First-principles data

[PBEsol] Pd-Pt-Ga compound Pd2PtGa2 (C2): conventional cell volume (20 atoms) = 304.1 Å³, volume per atom = 15.20 Å³
[vdW-DF3-opt2] TiCrN (P4/nmm): conventional cell volume = 61.51 Å³, number of formula units Z = 2
[r2SCAN] MgZr2 (R-3m): conventional cell volume (hexagonal axes, Z = 3) = 211.4 Å³
[SevenNet-0 (machine-learned potential)] cobalt manganese tantalum oxide CoMn2TaO6 (P1): conventional cell volume = 116.0 Å³, number of atoms in the cell = 10, volume per atom = 11.60 Å³
[r2SCAN] θ-Al2O3 (C2/m): conventional cell volume (Z = 4) = 187.4 Å³
[PET-OMat-S (machine-learned potential)] Ga7N2P5 (I-4m2): conventional cell volume (28 atoms) = 502.1 Å³, volume per atom = 17.93 Å³
[PBEsol] Ta2NbSe12I (P-421c): conventional cell volume = 1679 Å³, number of formula units Z = 4
[r²SCAN+rVV10] KLiNp2Se4 (Cmcm): conventional cell volume (32 atoms) = 884.5 Å³
[optB88-vdW] Ir-Ru-Ni-Al compound IrRuNi4Al6 (I4mm): conventional cell volume = 303.6 Å³, number of formula units Z = 2, volume per atom = 12.65 Å³
[PBEsol] Li-Ir-In compound LiIrIn2 (Fm-3m): conventional cell volume = 267.9 Å³, number of formula units Z = 4
[SevenNet-0 (machine-learned potential)] rhombohedral LiNbO3 (R3c): conventional cell volume (hexagonal axes, Z = 6) = 334.1 Å³
[SevenNet-0 (machine-learned potential)] CMoN4Ti4 (Imm2): conventional cell volume (20 atoms) = 195.2 Å³
[r2SCAN] Ga4Ti7O16 (R-3m): conventional cell volume (hexagonal axes) = 1012 Å³, number of atoms in the cell = 81
[r2SCAN] Ba4Ag3In (Pmm2): conventional cell volume = 301.0 Å³, number of formula units Z = 1, volume per atom = 37.63 Å³
[r2SCAN] molybdenum chromium boride MoCrB4 (P-6m2): conventional cell volume (Z = 1) = 52.92 Å³, volume per atom = 8.820 Å³
[r²SCAN+D3(BJ)] molybdenum carbide Mo4C3 (I4/mmm): conventional cell volume (14 atoms) = 157.1 Å³
[PET-OMat-S (machine-learned potential)] AsIn2Sb (Cc): conventional cell volume = 1058 Å³, number of formula units Z = 8
[r²SCAN+rVV10] Ge2OSe6Sr2Zn (P-42_1m): conventional cell volume (24 atoms) = 614.6 Å³, volume per atom = 25.61 Å³
[PET-OMat-S (machine-learned potential)] sodium scandium telluride NaScTe2 (R-3m): conventional cell volume (hexagonal axes, 12 atoms) = 352.9 Å³
[r2SCAN] Cu3Ag (P4/nmm): conventional cell volume (Z = 2) = 103.4 Å³, volume per atom = 12.93 Å³
[r²SCAN+rVV10] Li3NbS4 (Pm-3m): conventional cell volume (8 atoms) = 123.4 Å³, volume per atom = 15.42 Å³
[PBE+D3(BJ)] ordered BeTe0.25S1.75 (F-43m): conventional cell volume (48 atoms) = 937.1 Å³
[r2SCAN] rubidium lithium chromium oxide RbLiCrO4 (P6_3): conventional cell volume = 229.0 Å³, number of formula units Z = 2
[PBEsol] Zn4SSe2Te (P-4m2): conventional cell volume = 182.6 Å³, number of formula units Z = 1, volume per atom = 22.83 Å³